monoclinic ZrPbSi$_{2}$O$_{8}$ (P2/c) by r2SCAN+rVV10 -> formation energy -2.4 eV per atom
tetragonal Sn$_{3}$Ag (I4/mmm) by AM05 -> formation energy 0.1 eV per atom
orthorhombic ZnGeO$_{3}$ (Pmma) by r²SCAN -> formation energy -1.7 eV per atom
orthorhombic Bi$_{3}$IrRh$_{2}$Zr$_{3}$ (Imm2) by r2SCAN+rVV10 -> formation energy -0.8 eV per atom